Within r2SCAN, the SrNiSi3(001) surface (space group I4mm, no. 107) (terminated by a half-occupied layer of Sr over Ni) is found to have a work function of 1.9 eV.
Within PET-OMat-S (machine-learned potential), CsErS2 (space group R-3m, no. 166) is found to have a lowest optical phonon at the zone centre (negative if imaginary) of 51.38 cm⁻¹.
Within r2SCAN+rVV10, AcBr3 (space group P63/m, no. 176) (300 K) is found to have a cubic forces at classical thermal displacements percent of harmonic of 19, a four phonon percent of heat carrying phonons scattering of 6 and a tunnelling percent of conductivity of 7.
NaMo3S3 (space group P63/m, no. 176) was studied in r2SCAN, where its daylight through a 10 nm film equals 40 %, its width of hyperbolic range equals 0.49 eV and its mean interband ε2 from 800 to 2500 nm equals 0.31.
Within r2SCAN+rVV10, rhenium(0001) bonded to Zr-terminated strontium zirconate (101) (orthorhombic perovskite structure) (remark: this method failed a lab check: a work of adhesion's change between two substrates) is found to have a work of separation of 1.52 J/m², a work of adhesion (at most twice the metal's surface energy) of 1.52 J/m² and a contact angle of 122 degrees.
Ba2IrPtO6 (space group Fm-3m) was studied in BLYP, where its density of states within about 0.2 eV of the Fermi level equals 1.321 states/eV per atom.
Within r2SCAN-L, BaAgCl6 (space group R-3m, no. 166) is found to have a density of states within about 0.2 eV of the Fermi level of 0.378 states/eV per atom.
Within r2SCAN+rVV10, FrAgCu2Cl4 (space group I222, no. 23) is found to have a field gradient Vzz (Fr) of 15.5 ×10²¹ V/m², a field gradient's asymmetry (Fr) of 0.09, a field gradient Vzz (Ag) of 1.35 ×10²¹ V/m², a field gradient's asymmetry (Ag) of 0.52, a field gradient Vzz (Cu) of -8.12 ×10²¹ V/m² and a field gradient's asymmetry (Cu) of 0.07.
Within r2SCAN, TiPdCuSn (space group F-43m, no. 216) is found to have a permittivity at 633 nm (ε1) of 4.6 and a permittivity at 633 nm (ε2) of 14.
Within HSE06, K2AgVCl6 (space group I4/m, no. 87) is found to have a sizes of the largest moments within atomic spheres (V) of 1.75 μB.
Within r2SCAN, Sr5Pt2Ag (space group I4/mcm, no. 140) is found to have a reflectance (450 nm) of 39 %, a reflectance (550 nm) of 54 %, a reflectance (633 nm) of 59 % and a reflectance (650 nm) of 60 %.
Within r2SCAN, Al24VB7N32 (space group P1, no. 1) (remark: the magnetic order is undecided) is found to have a net moment of 0.0 μB/atom.
iridium(111) bonded to magnesium oxide (001) (rock salt structure) was studied in r2SCAN+rVV10 (remark: this method failed a lab check: a work of adhesion's change between two substrates), where its work of separation equals 0.870 J/m², its work of adhesion (at most twice the metal's surface energy) equals 0.866 J/m² and its contact angle equals 135 degrees.
Y2NiAlO6 (space group P21/c) was studied in r2SCAN+U, where its net moment equals 0.1 μB/atom.
Y3Cu2Si4 (space group C2/m, no. 12) was studied in r2SCAN, where its elastic constant (C46) equals -7.2 GPa.
Pr2USe5 (space group Pnma, no. 62) was studied in r2SCAN+rVV10, where its net moment without 4f moments equals 0.00 μB per formula unit.
BaPdO(AsO4) (space group C2/c) was studied in r2SCAN, where its bulk modulus equals 67 GPa.
Ca2PtAlO6 (space group P21/c, no. 14) (600 K) was studied in r2SCAN, where its frequency below which heat is carried (50%) equals 82 cm-1 and its frequency below which heat is carried (90%) equals 182 cm-1.
Li2FeF4 (space group I41/amd, no. 141) was studied in r2SCAN+U, where its volume equals 10 Å³/atom.
Within r2SCAN, Y2O2(SO4) (space group C2/c) (remark: without LO-TO splitting) is found to have a top optical phonon of 1178 cm-1.
HfAuCu4 (space group F-43m, no. 216) (under 2 GPa) was studied in PBEsol, where its lowest optical phonon at the zone centre (negative if imaginary) equals 106.1 cm⁻¹.
PdIn5 (space group P4/mmm, no. 123) was studied in PET-OMat-S (machine-learned potential), where its bulk modulus equals 32 GPa.
Within r2SCAN, CaBe2Ge2-type SrPd2Sb2 is found to have a density of 7.70 g/cm³.
ZnBeS2 (space group Pmn21, no. 31) was studied in r2SCAN, where its largest shear thickness coupling k2 equals 0.1 %, its largest clamped film e31f equals 0.07 C/m² and its largest harvesting figure equals 0.07 GPa.